DFT results

We ran r²SCAN+rVV10 on cubic Sr3PBr3 (space group I4132) and found that its cv at 298 K is 0.316 J/g·K.

We ran DFT-r2SCAN on rhombohedral LiGaGeO4 (space group R-3) and found that its cv at 298 K is 0.579 J/g·K.

When orthorhombic Cs2BeCrS4 (space group Fddd) is calculated with r²SCAN+rVV10, the cv at 298 K is 0.387 J/g·K.

We ran r²SCAN+rVV10 on orthorhombic CsGdMnSe3 (space group Cmcm) and found that its cv at 298 K is 0.248 J/g·K.

We ran r²SCAN+U on monoclinic CaFeO2Cl (space group C2/m) and found that its cv at 298 K is 0.631 J/g·K.

When tetragonal Ba4SrF10 (space group I4/m) is calculated with DFT-r2SCAN, the cv at 298 K is 0.419 J/g·K.

When ScAs3O9 (space group Cc) is calculated with DFT-r2SCAN, the cv at 298 K is 0.558 J/g·K.

We ran r²SCAN+rVV10 on tetragonal Cu2CrS4 (space group I-42m) and found that its cv at 298 K is 0.493 J/g·K.

We ran DFT-r2SCAN on BaP2O6 (space group P21/c) and found that its cv at 298 K is 0.495 J/g·K.

When ilmenite-type MgSnO3 is calculated with DFT-r2SCAN, the cv at 298 K is 0.486 J/g·K.

When triclinic MgNb4O10 (space group P1) is calculated with DFT-r2SCAN, the cv at 298 K is 0.503 J/g·K.

When CuVO(SeO3)2 (space group P21/c) is calculated with r²SCAN+rVV10, the cv at 298 K is 0.532 J/g·K.